Simulation summary

Compound	Space group	Method	Mean interband ε2 from 800 to 2500 nm
tetragonal SrVCoAs₂	No. 119	r2SCAN meta-GGA	9.7
tetragonal Sc₈CuC₄	No. 87	r2SCAN meta-GGA	25
HfZr3Fe4	P4/mmm	r2SCAN meta-GGA	38
cubic LaScAgAl	No. 216	r2SCAN meta-GGA	36
orthorhombic HoOsB₄	No. 55	r2SCAN meta-GGA	20
orthorhombic Ca₃La₃Si₄	No. 38	r2SCAN meta-GGA	14
tetragonal Ti₄NbRh₃	No. 123	r2SCAN meta-GGA	48
tetragonal Fe₂Pt₃Ag	No. 123	r2SCAN meta-GGA	26
hexagonal Zr₅Bi₃P	No. 193	r2SCAN meta-GGA	39
monoclinic Pd₃PtGe	No. 12	r2SCAN meta-GGA	46
Ca2RuPdSn4	Amm2	r2SCAN meta-GGA	29
AuTi3S6	R-3	r2SCAN meta-GGA	12
monoclinic Sc₆AlP₂Se₃	No. 12	r2SCAN meta-GGA	18
orthorhombic La₂NiGe	No. 62	r2SCAN meta-GGA	31
tetragonal SrRuSi	No. 129	r2SCAN meta-GGA	27
monoclinic Pd₈Pt₂Al	No. 12	r2SCAN meta-GGA	65
monoclinic SnRuSe	No. 14	r2SCAN meta-GGA	21
orthorhombic Sc₅CP₂	No. 55	r2SCAN meta-GGA	25
tetragonal ScTiIn₂	No. 123	r2SCAN meta-GGA	22
hexagonal Y₃AgIn₃Ge₂	No. 189	r2SCAN meta-GGA	37
monoclinic Sr₂Ru₂P₂N	No. 12	r2SCAN meta-GGA	22
rhombohedral Sc₂Pd₃Sn₂	No. 160	r2SCAN meta-GGA	19
tetragonal NbPd₂Cu	No. 139	r2SCAN meta-GGA	33
Ta5CrMn4	P4/mmm	r2SCAN meta-GGA	20